Computed values

RbVO2(SeO4)·3H2O in P21 by r²SCAN shifted to the HSE06 gap -> threshold energy for direct absorption of 1 per micrometer 4.99 eV, theoretical optical absorption onset relative to E_g 0.39 eV, threshold energy for direct absorption of 10 per micrometer 5.58 eV, direct absorption coefficient at 589 nm 0.00 per μm, limiting efficiency of a 0.5-micrometre-thick solar cell based on the direct absorption spectrum 0.0 %